Simulation summary

Compound  Space group  Method  Result
LiICl4  P21/c  r²SCAN+rVV10  cell volume 303.8 Å³; number of atoms in the cell 12; volume per atom 25.32 Å³
Mo2Al3  C2/m  MS-PBEl  cell volume 151.8 Å³; number of atoms in the cell 10
hexagonal close-packed rhenium  -  GGA-PBE  cell volume 29.90 Å³; number of atoms in the cell 2; volume per atom 14.95 Å³
Ti4CoAg  P4/mmm  GGA-PBEsol  cell volume (6 atoms) 91.16 Å³; volume per atom 15.19 Å³
Sc4SSeTe4  R3m  r²SCAN+rVV10  cell volume (hexagonal axes, 30 atoms) 817.8 Å³
GaAl3Sb3As  R3m  MACE-MPA-0 (machine-learned potential)  cell volume (hexagonal axes) 674.4 Å³; number of formula units Z 3
MoVS4  P-3m1  PBE+D3(BJ)  cell volume (12 atoms) 202.8 Å³
RhO (rhodium monoxide)  P42/mmc  r2SCAN meta-GGA  cell volume 45.32 Å³; number of atoms in the cell 4
SiSn  Pmma  WC  cell volume 108.8 Å³; number of atoms in the cell 4
NiRu3Cu8  P-3m1  GGA-PBEsol  cell volume 142.5 Å³; number of formula units Z 1
Ba2TiPbO6  P4mm  GGA-PBE  cell volume 149.2 Å³; number of formula units Z 1
InB3As4  P-4m2  r2SCAN meta-GGA  cell volume (Z = 1) 134.0 Å³
CdZn5SSe5  Pm  MACE-MPA-0+D3(BJ) (machine-learned potential)  cell volume (12 atoms) 277.7 Å³; volume per atom 23.14 Å³
CoRuSb6  C2/m  r2SCAN meta-GGA  cell volume (Z = 4) 776.6 Å³
Cs2Rb4Au6SbAs3  Pm  PET-MAD-S 1.6 (machine-learned potential)  cell volume 514.0 Å³; number of formula units Z 1
InAlAsP  Pmn21  PET-OMat-S (machine-learned potential)  cell volume 198.8 Å³; number of formula units Z 2